{"formula": "SrHf(AsO4)2", "sg": "P-3", "xc": "r²SCAN", "shear modulus [GPa]": 29.8, "Young's modulus [GPa]": 70.9, "Poisson ratio": 0.19, "density [g/cm³]": 5.01, "hydrostatic bulk modulus [GPa]": 31.5, "universal anisotropy index": 2.9}
{"formula": "B6 Li1 Si7", "sg": "Cmce, no. 64", "xc": "r²SCAN", "shear modulus [GPa]": 84, "Young's modulus [GPa]": 201}